DFT results

Calculations on BiIn2TaO8 (Cmmm) with DFT-r2SCAN yield a vibrational entropy at 50 K of 20 J/(mol K), a vibrational entropy at 100 K of 70 J/(mol K), a vibrational entropy at 200 K of 170 J/(mol K), a vibrational entropy at 298 K of 256 J/(mol K), a vibrational entropy at 600 K of 438 J/(mol K) and a vibrational entropy at 1000 K of 584 J/(mol K).